- Ca8Mn5Ti3O23 (Pmm2): r2SCAN+U E above hull 83 meV/atom, density of states at the Fermi level 0.04 per eV per atom, unrenormalised electronic heat capacity coefficient 3.1 mJ/(mol K²), crystal density 4.17 g/cm³
- Y2PdAl3 (P6_3/mmc): DFT (r2SCAN) E above hull 28 meV/atom, atomization energy per atom 4.59 eV/atom, density of states at the Fermi level 0.63 per eV per atom, unrenormalised electronic heat capacity coefficient 8.88 mJ/(mol K²), crystal density 5.17 g/cm³
- La11Cu4Zn9 (Cmmm): DFT (r2SCAN) E above hull 28 meV/atom, atomization energy per atom 3.27 eV/atom, density of states at the Fermi level 0.82 per eV per atom, unrenormalised electronic heat capacity coefficient 46.3 mJ/(mol K²), crystal density 6.71 g/cm³
- CsNO3 (P31): DFT (r2SCAN) constant-volume heat capacity at 50 K 44.0 J/(mol K), constant-volume heat capacity at 100 K 64.0 J/(mol K), constant-volume heat capacity at 200 K 75.5 J/(mol K), constant-volume heat capacity at 298 K 84.5 J/(mol K), constant-volume heat capacity at 600 K 105.5 J/(mol K), constant-volume heat capacity at 1000 K 116.0 J/(mol K)
- Ba2PdZn2 (C2/m): DFT (r2SCAN) E above hull 30 meV/atom, atomization energy per atom 2.61 eV/atom, density of states at the Fermi level 0.60 per eV per atom, unrenormalised electronic heat capacity coefficient 7.05 mJ/(mol K²), crystal density 5.62 g/cm³
- La5In2 (Ibam): DFT (r2SCAN) E above hull 36 meV/atom, atomization energy per atom 3.89 eV/atom, density of states at the Fermi level 0.95 per eV per atom, unrenormalised electronic heat capacity coefficient 15.68 mJ/(mol K²), crystal density 6.50 g/cm³
- TaMo2B3O12 (I4_1/amd): r2SCAN+U, quasi-harmonic to first order, at constant pressure, with the electrons' part, if any r2SCAN+U isobaric heat capacity at 300 K 268 J/(mol K)
- Rh2HfGe (Cmcm): DFT (r2SCAN) E above hull 48 meV/atom, atomization energy per atom 6.14 eV/atom, density of states at the Fermi level 0.50 per eV per atom, unrenormalised electronic heat capacity coefficient 4.76 mJ/(mol K²), crystal density 12.01 g/cm³, formation energy with SOC -0.861 eV/atom
- lanthanum cobalt oxyphosphide (LaCoPO) (P4/nmm), (100) facet, thickness t = 7.8 Å: PBEsol+DMFT coefficient of the T-linear term in the electronic heat capacity 5.132 mJ/(mol K²)
- Ca2MnO3 (Immm): r2SCAN+U phonon entropy at 50 K 5.4 J/(mol K), phonon entropy at 100 K 27.0 J/(mol K), phonon entropy at 200 K 82.8 J/(mol K), phonon entropy at 298 K 129.6 J/(mol K), phonon entropy at 600 K 225.0 J/(mol K), phonon entropy at 1000 K 299.4 J/(mol K)
- Cd4Se3S (Pmn2_1): r2SCAN+rVV10 constant-volume heat capacity at 50 K 84.0 J/(mol K), constant-volume heat capacity at 100 K 142.4 J/(mol K), constant-volume heat capacity at 200 K 180.8 J/(mol K), constant-volume heat capacity at 298 K 190.4 J/(mol K), constant-volume heat capacity at 600 K 197.6 J/(mol K), constant-volume heat capacity at 1000 K 198.4 J/(mol K)
- WVC2 (R-3m): PBEsol+DMFT coefficient of the T-linear term in the electronic heat capacity 5.700 mJ/(mol K²)
- CoPt2Ni (P2/m), biaxial ε_∥ = -1.2%, (001) plane: PBEsol+DMFT coefficient of the T-linear term in the electronic heat capacity 102.56 mJ/(mol K²)
- CaCo3CuB (P6/mmm): PBEsol+DMFT coefficient of the T-linear term in the electronic heat capacity 43.794 mJ/(mol K²)
- PbSiO4 (C222_1): DFT-PBEsol mean linear expansion coefficient α at 300 K 34.23 ppm/K, Grüneisen coefficient at a temperature of 300 K 0.701, C_p at 300 K 109.08 J/(mol K), entropy S at T = 298.15 K 131.58 J/(mol K)
- FeSb2 with 4/8 of the Fe sublattice occupied by Ni: DFT (r2SCAN) volume change on formation from the elements -16.32 %, ΔH_f -0.0509 eV/atom, energy above the convex hull of competing phases 0.0466 eV/atom